According to HSE06, the (010) surface of low-temperature 4H-strontium manganite (terminated by a half layer of Sr2O2 over 2 O, from the bulk band edges) has a surface electron affinity of 2.14 eV.
At the r²SCAN level, Al5V4 in I4/mmm, No. 139 shows a V-3d N(E_F) per eV per V atom of 0.65 and an Al-3p N(E_F) per eV per Al atom of 0.18.
At the SevenNet-0 (machine-learned potential) level, TiBaAs2O8 in P-3, No. 147 shows a lowest optical phonon frequency at Γ (imaginary shown as negative) of 59.69 cm^-1.
At the r²SCAN level, Al2Ni4Sc3 in C2/m, No. 12 shows a zz component of the Al electric-field-gradient tensor in its principal axis system of 4.09 ×10²¹ V/m², a η_Q(Al) of 0.16, a magnitude of C_Q(Al) of 14.5 MHz and a highest NQR transition frequency for Al of 4.32 MHz.